Computed values

RPBE run on AgLa2Si3 in Fmmm, No. 69, (111) facet (remark: on (111), next to La and Si) finished: dissociative adsorption barrier of gas-phase N2 (RPBE) = 0.93 eV
RPBE run on Bi2OY4 in I4/mmm, No. 139, (112) facet (remark: on the YBi side of (112), with the saddle 1.59 eV below the gas) finished: dissociative adsorption barrier of gas-phase N2 (RPBE) = 0.00 eV